formula, space group, case, method, remark, result
orthorhombic Rh-Sn-Bi compound Rh4SnBi, Pmn2_1, (120) surface plane, r2SCAN meta-GGA, "on (120), next to Rh", "Ea(CO2(g) dissociative adsorption, r2SCAN) 0.48 eV; activation barrier Ea for CO2(ads) dissociation calculated with the r2SCAN functional 0.90 eV; energy of the CO2 dissociation transition state with the r2SCAN functional 0.48 eV"
Cu6PbSn, Pmm2, (001) surface, r2SCAN meta-GGA, "on the CuPb side of (001), nearest to Cu", "Ea(CO2(g) dissociative adsorption, r2SCAN) 1.152 eV; activation barrier Ea for CO2(ads) dissociation calculated with the r2SCAN functional 1.26 eV; energy of the CO2 dissociation transition state with the r2SCAN functional 1.15 eV; DFT-r2SCAN energy of side-by-side CO2 dissociation products 0.85 eV"